Simulation summary

r2SCAN run on La6FeSn2 (#225) finished: mean Bader charge (La) = 0.87 e, mean Bader charge (Fe) = -1.37 e, mean Bader charge (Sn) = -1.94 e
r2SCAN run on Ta2O5 (P2/m) finished: mean Bader charge (Ta) = 3.07 e, mean Bader charge (O) = -1.23 e
r2SCAN+rVV10 run on RbHg5Cl11 (#12) finished: mean Bader charge (Rb) = 0.88 e, mean Bader charge (Hg) = 0.90 e, mean Bader charge (Cl) = -0.49 e
r2SCAN run on Hf2Fe3Sn (#194) finished: mean Bader charge (Hf) = 1.30 e, mean Bader charge (Fe) = -0.58 e, mean Bader charge (Sn) = -0.86 e
r2SCAN run on Sr2Ni2In (#65) finished: mean Bader charge (Sr) = 1.26 e, mean Bader charge (Ni) = -0.82 e, mean Bader charge (In) = -0.87 e
r2SCAN+rVV10 run on C9H16O (#144) finished: mean Bader charge (C) = 0.06 e, mean Bader charge (H) = 0.04 e, mean Bader charge (O) = -1.20 e
r2SCAN+U run on Rb2FeSbF6 (#139) finished: mean Bader charge (Rb) = 0.91 e, mean Bader charge (Fe) = 1.59 e, mean Bader charge (Sb) = 1.54 e, mean Bader charge (F) = -0.83 e
r2SCAN run on CoNiZnAl (#99) finished: mean Bader charge (Co) = -1.11 e, mean Bader charge (Ni) = -1.01 e, mean Bader charge (Zn) = 0.17 e, mean Bader charge (Al) = 1.95 e
r2SCAN run on Y2Pd3Al5 (#36) finished: mean Bader charge (Y) = 1.63 e, mean Bader charge (Pd) = -2.86 e, mean Bader charge (Al) = 1.06 e
r2SCAN run on ZnSeF (#5) finished: mean Bader charge (Zn) = 1.12 e, mean Bader charge (Se) = -0.35 e, mean Bader charge (F) = -0.77 e
r2SCAN run on Zr4GeC2Sb (#187) finished: mean Bader charge (Zr) = 1.66 e, mean Bader charge (Ge) = -1.20 e, mean Bader charge (C) = -2.19 e, mean Bader charge (Sb) = -1.07 e
r2SCAN run on ScCrN2 (#166) finished: mean Bader charge (Sc) = 1.86 e, mean Bader charge (Cr) = 1.59 e, mean Bader charge (N) = -1.73 e
r2SCAN run on Mn2Ni4Zn2C (I4/mmm) finished: mean Bader charge (Mn) = 0.71 e, mean Bader charge (Ni) = -0.14 e, mean Bader charge (Zn) = 0.18 e, mean Bader charge (C) = -1.23 e
r2SCAN run on SrMg2FeH8 (#164) finished: mean Bader charge (Sr) = 1.55 e, mean Bader charge (Mg) = 1.68 e, mean Bader charge (Fe) = 0.11 e, mean Bader charge (H) = -0.63 e
r2SCAN run on ThMgIr4 (#216) finished: mean Bader charge (Th) = 1.83 e, mean Bader charge (Mg) = 1.63 e, mean Bader charge (Ir) = -0.86 e
r2SCAN run on Hf4FeCo3 (#139) finished: mean Bader charge (Hf) = 1.35 e, mean Bader charge (Fe) = -1.36 e, mean Bader charge (Co) = -1.35 e